{"formula": "hexagonal RuV3S6", "sg": "P6_322", "xc": "r²SCAN", "unit-cell volume (20 atoms) [Å³]": 316.2, "volume per atom [Å³]": 15.81}
{"formula": "tetragonal LaCuHf2O6", "sg": "P4/mmm", "xc": "CHGNet 0.3.0 (machine-learned potential)", "unit-cell volume [Å³]": 136.9, "number of formula units Z": 1, "volume per atom [Å³]": 13.69}
{"formula": "monoclinic vanadium monosulfide (VS)", "sg": "P2_1/m", "xc": "r²SCANh", "unit-cell volume [Å³]": 131.0, "number of atoms in the cell": 8}
{"formula": "tetragonal Mg5InZn", "sg": "P4/mmm", "xc": "r²SCAN+D3(BJ)", "unit-cell volume [Å³]": 151.0, "number of formula units Z": 1}